Calculated properties

1. monoclinic Fe₄O₅ (space group P2₁, No. 4): r2SCAN+U unit cell volume 363.6 Å³, number of atoms in the cell 36
2. CoFe4AlO8 (space group R3m): r2SCAN+U unit cell volume (hexagonal axes) 441.0 Å³, number of formula units Z 3
3. tetragonal KNa₃B₁₆P₂₀ (space group P4̄m2, No. 115): r²SCAN unit cell volume 551.6 Å³, number of formula units Z 1
4. rhombohedral HfSi₂N₄ (space group R3̄m, No. 166): r2SCAN+rVV10 unit cell volume (hexagonal axes) 229.1 Å³, number of atoms in the cell 21
5. monoclinic CaPdCl₅ (space group C2/c, No. 15): HSE06 unit cell volume 736.3 Å³, number of formula units Z 4, volume per atom 26.30 Å³
6. trigonal Ti₃Te₂O₁₂ (space group P321, No. 150): r²SCAN unit cell volume 592.6 Å³, number of formula units Z 3
7. RbMgBO3 (space group C2/m): r²SCAN unit cell volume (Z = 4) 375.1 Å³
8. orthorhombic CaMgF₄ (space group Cmc2₁, No. 36): PBE unit cell volume (24 atoms) 311.7 Å³, volume per atom 12.99 Å³
9. monoclinic Pb₂SnSe₃ (space group P2₁/m, No. 11): LDA unit cell volume (12 atoms) 324.1 Å³, volume per atom 27.01 Å³
10. monoclinic SrAlSbO₅ (space group C2/c, No. 15): r²SCAN unit cell volume 418.6 Å³, number of formula units Z 4, volume per atom 13.08 Å³
11. K (space group Fm-3m): r²SCAN unit cell volume 307.2 Å³, number of atoms in the cell 4, volume per atom 76.80 Å³
12. monoclinic Hg₈Cd₇PdO₁₆ (space group C2/m, No. 12): PBEsol unit cell volume 992.0 Å³, number of atoms in the cell 64
13. tetragonal ScSF (space group P4/nmm, No. 129): r²SCAN unit cell volume 82.44 Å³, number of formula units Z 2
14. cubic HfCu₄Ag (space group F4̄3m, No. 216): r²SCAN unit cell volume 328.8 Å³, number of formula units Z 4
15. orthorhombic Mg₃CdHf₄Bi₄ (space group Amm2, No. 38): r²SCAN unit cell volume 582.6 Å³, number of formula units Z 2, volume per atom 24.27 Å³
16. orthorhombic Li₂CuRuF₈ (space group Cmmm, No. 65): r2SCAN+U unit cell volume 265.0 Å³, number of atoms in the cell 24
17. rock-salt lanthanum mononitride (space group Fm3̄m, No. 225): MS2 unit cell volume (8 atoms) 147.0 Å³
18. orthorhombic TaNbRh₆Co₆Al₂ (space group Imm2, No. 44): r2SCAN+rVV10 unit cell volume 407.1 Å³, number of formula units Z 2
19. Ge4S2SeTe (space group R3m): PET-OMat-S (machine-learned potential) unit cell volume (hexagonal axes) 566.6 Å³, number of atoms in the cell 24
20. orthorhombic CdHgSTe (space group Pmm2, No. 25): TPSS unit cell volume 125.1 Å³, number of formula units Z 1
21. hexagonal La₂Sn (space group P6₃/mmc, No. 194): r²SCAN unit cell volume (Z = 2) 193.5 Å³
22. orthorhombic Ta₂WGe₆ (space group C222, No. 21): r²SCAN unit cell volume 282.8 Å³, number of formula units Z 2
23. CaTiN2 (space group I41/amd): PET-OMAD-S (machine-learned potential) unit cell volume (16 atoms) 183.6 Å³, volume per atom 11.47 Å³
24. monoclinic InGaS₃ (space group Cm, No. 8): PBE unit cell volume (Z = 2) 252.3 Å³
25. rhombohedral potassium metaborate (space group R3̄c, No. 167): rVV10 unit cell volume (hexagonal axes, Z = 18) 1014 Å³, volume per atom 14.08 Å³
26. cubic MnNi₂As (space group Fm3̄m, No. 225): r²SCAN unit cell volume (16 atoms) 196.3 Å³
27. monoclinic HfSnSi₂O₇ (space group C2, No. 5): r²SCAN unit cell volume 278.5 Å³, number of formula units Z 2, volume per atom 12.66 Å³
28. hexagonal Zr₆RuCd₂ (space group P6̄2m, No. 189): SevenNet-l3i5 (machine-learned potential) unit cell volume 197.3 Å³, number of formula units Z 1, volume per atom 21.92 Å³
29. orthorhombic germanium(II) selenide (space group Imm2, No. 44): r²SCAN unit cell volume 316.1 Å³, number of formula units Z 6
30. tetragonal ReAlPb (space group I4mm, No. 107): LDA unit cell volume 103.6 Å³, number of atoms in the cell 6
31. CoZn5O6 (space group P3m1): SevenNet-l3i5 (machine-learned potential) unit cell volume 148.9 Å³, number of formula units Z 1
32. monoclinic Y₃Ag₄In₂ (space group C2/m, No. 12): r²SCAN unit cell volume (18 atoms) 415.1 Å³